| Compound | Space group | Method | Unit cell volume (hexagonal axes, Z = 6) [Å³] |
|---|---|---|---|
| Rb$_6$OBr$_4$ | R-3c, rhombohedral | MACE-MPA-0+D3(BJ) (machine-learned potential) | 2435 |